Computed values

With PBEsol, we obtain for SrZn5 (P6/mmm) a lowest optical phonon frequency at Γ (imaginary shown as negative) of 92.66 1/cm.
With r2SCAN, we obtain for langasite-type Sr$_{3}$Al$_{3}$TaSi$_{2}$O$_{14}$ a static dielectric constant of 11.
With HSE06, we obtain for a substitutionally disordered alloy of CuAl(Te$_{1-x}$Se$_{x}$)$_{2}$ (x = 0.625) (I-42d, no. 122) a conduction band edge near k = (0.06, 0, 1) relative to the VBM of 2.50 eV.
With r²SCAN+rVV10, we obtain for Na$_{3}$NpSb$_{3}$Se$_{8}$ (R-3m, no. 166) a ΔE$_{hull}$ of 36 meV/atom, a cohesive energy of 3.45 eV per atom and a calculated density of 5.33 g/cm3.
Calculations on the Li$_{Hg}$ defect in Cu$_{6}$Hg$_{3}$As$_{4}$S$_{12}$ (R3, no. 146) (at the allowed chemical potentials that minimize its formation energy) with r²SCAN with HSE06 band edges yield a midgap formation energy of -0.45 eV.
Calculations on Mg$_{2}$IrZn (Pmmn, no. 59) with r2SCAN yield a density of electronic states at ε$_{F}$ of 0.38 per eV per atom.
Calculations on K$_{2}$UW$_{2}$O$_{10}$ (Pnma, no. 62) with r2SCAN yield a principal component of the electric field gradient at the uranium site of 85.2 ×10²¹ V/m², a U quadrupolar asymmetry parameter η$_{Q}$ of 0.53, a principal component of the electric field gradient at the tungsten site of -25.3 ×10²¹ V/m² and a W quadrupolar asymmetry parameter η$_{Q}$ of 0.11.
Calculations on V4O7 (P-1) with r²SCAN0 yield a theoretical E$_{gap}$ of 3.2 eV. Experiment gives V4O7 (P-1) a band gap of 0.15 eV.
With r²SCAN+rVV10 with HSE06 band edges, we obtain for the cubic Yb (110)/tetragonal MgF$_{2}$ (110) interface (remark: this method failed a lab check: a barrier's change between two metals on one substrate) an electron barrier height of 1.56 eV and a hole barrier height of 8.07 eV.
With r2SCAN, we obtain for scheelite-type strontium tungstate a ΔE$_{hull}$ of 0.0 meV/atom, a cohesive energy of 6.41 eV per atom, a calculated density of 6.33 g/cm3 and a spin-orbit-corrected formation energy per atom of -2.881 eV per atom. Experimentally, it has a density of 6.354 g/cm³ (scheelite) and a formation enthalpy of -393 kcal/mol, or -2.84 eV/atom (298 K).
Calculations on K$_{2}$GaF$_{5}$ (P4/mmm, no. 123) with r2SCAN yield a calculated density of 2.994 g/cm3, a ⟨d$_{NN}$⟩ of 2.120 angstrom, a length of lattice vector a of 5.914 angstrom, a lattice constant c of 3.852 angstrom and an average Ga-site bond length (6 nearest neighbors) of 1.886 angstrom.
With r²SCAN+DMFT at 600 K with J = 0.6 eV and a fixed double counting, we obtain for Lu$_{2}$FeCoC$_{2}$ (P-4m2, no. 115) (j: 0.6, double counting: fixed, bands: r2scan, kelvin: 600) a share of the density of states projected onto magnetic ions at the poorer gap edge in dynamical mean-field theory (0 if there is no gap or a wide band sets it) of 0.00 %.
With HSE06 + SOC, we obtain for Zn0.5625Cd0.4375S/Ge on Ge(110) (remark: this method failed a lab check: barrier for electrons) a conduction band lineup (Ge measured from Zn$_{0.5625}$Cd$_{0.4375}$S) of 0.181 eV.
With r²SCAN+rVV10, we obtain for the monoclinic ScAl$_{3}$N$_{4}$ (010) [wurtzite (11-20)]/rhombohedral MoS$_{2}$ (0001) interface a work per unit area to separate the interface into two free surfaces of 0.439 J/m2, a closest atomic contact across the interface of 2.85 angstrom and an interface dipole Δ of -0.278 eV.
Calculations on R-3m SnSb2Te4(0001) on P63mc AlN(11-20) with r²SCAN+rVV10 yield a work per unit area to separate the interface into two free surfaces of 0.478 J/m2, a closest atomic contact across the interface of 2.86 angstrom and an interface dipole Δ of -0.471 eV.
With r²SCAN+SOC, we obtain for Cd$_{5}$Sn$_{3}$Se$_{8}$ (R-3m, no. 166) (-1.5% (0001) biaxial strain) an electronic density of states near the Fermi level (within about 0.4 eV) of 0.136 states/eV per atom.
Calculations on the C$_{i}^{0}$ defect in Hf$_{2}$Ta$_{2}$C$_{3}$ (P-1, no. 2) (35-atom host supercell, chemical potentials taken from the elemental phases) with MACE-MPA-0 (machine-learned potential) yield a ΔE$_{f}$ of -1.3 eV.
With r2SCAN, we obtain for BaMg2N2 (P-3m1) an in-plane (ab) electron effective mass of 0.42 m₀ and a c-axis electron effective mass of 1.6 m₀.
Calculations on NaMoP2O7 (P21/c) with r²SCAN+U yield a C$_{11}$ of 132 GPa, a C$_{12}$ of 42.1 GPa, a C$_{13}$ of 51.3 GPa, a C$_{22}$ of 86.0 GPa, a C$_{23}$ of 54.2 GPa and a C$_{33}$ of 118 GPa.
Calculations on the (B$_{Ga}$–Ca$_{Ga}$) defect complex in hexagonal gallium nitride with HSE06 yield a (+/0) defect level above the top of the valence band of 0.04 eV, a (+/0) defect level below the bottom of the conduction band of 3.15 eV, a (0/−) defect level above the top of the valence band of 1.05 eV and a (0/−) defect level below the bottom of the conduction band of 2.15 eV.
Calculations on a random alloy of LaV0.75Sc0.25O3 (P21/c) with HSE06 yield a theoretical E$_{gap}$ of 2.7 eV.
With HSE06, we obtain for the (C$_{N}$–H$_{i}$) defect complex in h-boron nitride (remark: C_N–H_i(-2) is lower with its parts further apart) a metastable (−/2−) defect level above the top of the valence band of 4.20 eV and a metastable (−/2−) defect level below the bottom of the conduction band of 1.35 eV.
With PBEsol, we obtain for Fe$_{3}$CoSi$_{4}$ (R3, no. 146) ((0001) biaxial strain, ε$_{∥}$ = +3.6%, ε$_{⊥}$ = 0) a ⟨d$_{NN}$⟩ of 2.302 angstrom, a shortest Fe–neighbor distance in the first coordination shell of 2.315 angstrom and a longest Fe bond length in the first coordination shell of 2.803 angstrom.
Calculations on La$_{8}$AuAl$_{2}$ (C2/m, no. 12) with r2SCAN yield a CIE 1976 lightness of 84, a CIE 1976 a* coordinate of 0.00, a CIELAB b* (+ yellow, − blue) of 0.00 and a CIELAB chroma C* of 0.00.
With optB88-vdW, we obtain for Li2LuBiTe4 (P2/m) (remark: doubtful: it includes the strain energy of another functional's geometry) an enthalpy of formation of -0.9 eV per atom.
Calculations on AlB4N4P (R3m) with PET-OMat-S (machine-learned potential) yield a compression modulus of 246 GPa.
Calculations on Ca$_{3}$Cr$_{2}$H$_{12}$ (P-3m1, no. 164) with r2SCAN yield an E(VB) − E(VB−1) in the spin channel of the valence-band maximum of 0.01 eV.
Calculations on Pt$_{3}$Ga (P4/mbm, no. 127) with r2SCAN yield a reflectance at 450 nm of 63 %, a reflectance at 550 nm of 58 %, a reflectance at 633 nm of 59 % and a reflectance at 650 nm of 59 %.
Calculations on Ba$_{2}$AgAu$_{3}$Bi$_{4}$ (P-4m2, no. 115) with r²SCAN+rVV10 yield an unscreened free-carrier plasma energy ħω_p of 3.87 eV, a lowest principal unscreened plasma frequency of 2.19 eV, a lowest plasmon energy of 10.69 eV, a solar absorptance of an opaque sample of 48 %, a visible transmittance T$_{vis}$ at a film thickness of 10 nm of 27 % and an energy width ΔE of the hyperbolic window of 0.00 eV.
Calculations on Rb$_{4}$ScNp$_{3}$S$_{8}$ (R-3m, no. 166) with r²SCAN+rVV10 yield a mean net atomic charge of Rb from Bader analysis of 0.79 e, a mean net atomic charge of Sc from Bader analysis of 1.89 e, a mean net atomic charge of Np from Bader analysis of 1.87 e and a mean net atomic charge of S from Bader analysis of -1.34 e.
Calculations on a vertical PbI$_{2}$/MoSe$_{2}$ heterostructure of monolayers with r²SCAN+rVV10 yield an areal binding energy of 11.78 meV Å⁻², a van der Waals gap of 3.664 angstrom and an interface dipole Δ of -0.064 eV.
With HSE06, we obtain for C$_{15}$H$_{13}$BrN$_{2}$ (P-1, no. 2) a theoretical E$_{gap}$ of 3.9 eV.